crystal & space group & case & method & remark & result \\
\hline
CoNiSi & Pnma, no. 62 & - & r2SCAN meta-GGA & - & % change in a per 1% change in cell volume 0.44; axial strain ε$_b$ (%) at a volume strain of 1% 0.27; percentage change in lattice constant c for a volume change of 1% 0.28 \\
1T-SiTe$_2$ & P-3m1, no. 164 & +2.4% biaxial strain in (0001), no Poisson relaxation & r2SCAN+rVV10 & - & avg. NN distance r$_{NN}$ 2.745 Å; shortest Si–neighbor distance in the first coordination shell 2.745 Å; longest center-to-vertex distance in the Si coordination polyhedron 2.745 Å \\
Pt2PdNi6 & P42/mnm & - & DFT (PBEsol) & - & atomic volume 12.0 Å³/atom \\
Ca$_2$CePuN$_4$ & P2/m, no. 10 & - & HSE06 hybrid DFT & - & theoretical direct band gap 1.41 eV \\
MgSeO$_4$ & Cmcm, no. 63 & point defect V$_\text{Mg}$ & r2SCAN with HSE06 band edges & - & no. of unpaired electrons for defect charge +2 2; no. of unpaired electrons for defect charge 0 2; no. of unpaired electrons for defect charge -1 1; no. of unpaired electrons for defect charge -2 0.00 \\
LiCeBiS$_4$ & Imma, no. 74 & - & HSE06 hybrid DFT & - & theoretical band gap 1.63 eV \\
Ga$_2$Te$_3$ & Cc, no. 9 & CB electrons & r2SCAN + SOC & The undoped crystal's own electrons and holes change the coefficient by 10 μV/K or more up to 10¹⁸ per cm³ at 900 K, and the second set's often at heavier doping and lower temperature too. Those values hang on the gap, and on giving electrons and holes the same relaxation time. r2SCAN usually makes a gap too narrow. HSE06 gives these bands a gap of 1.15 eV & thermopower S with 1e+18 carriers/cm³ at 300 K -459 μV/K; thermopower S with 1e+19 carriers/cm³ at 300 K -269 μV/K; thermopower S with 1e+20 carriers/cm³ at 300 K -116 μV/K; thermopower S with 1e+21 carriers/cm³ at 300 K -49 μV/K \\
MgTe & R3m, no. 160 & - & DFT (PBEsol) & doubtful: two programs disagree under PBEsol & lowest ω$_{opt}$(Γ) (< 0 if imaginary) 33.18 1/cm \\